Computed values

| compound | symmetry | theory | result |
|---|---|---|---|
| rock-salt CsCl | Fm-3m | LDA | unit cell volume 305.4 Å³; number of atoms in the cell 8 |
| gamma-AlO2H | Cmc2_1 | r2SCAN | unit cell volume 127.7 Å³; number of atoms in the cell 16 |
| Li9BiSb2 | Immm | PBE | unit cell volume 441.9 Å³; number of formula units Z 2 |
| Pt7Si4 | P-6m2 | PBE | unit cell volume 175.0 Å³; number of formula units Z 1; volume per atom 15.91 Å³ |